Simulation summary

Ge2Nb3Se2Ta (space group C2, monoclinic)
functional: WC
conventional cell volume (16 atoms): 281.8 Å³
volume per atom: 17.61 Å³

Ni3TeO6 (space group R3)
functional: r2SCAN0
conventional cell volume (hexagonal axes, 30 atoms): 306.3 Å³

As5Ba2KMgMn4 (space group P4mm, tetragonal)
functional: r2SCAN+rVV10
conventional cell volume: 614.9 Å³
number of atoms in the cell: 26

K2S (space group Fm-3m)
functional: DFT-PBE
conventional cell volume (12 atoms): 415.7 Å³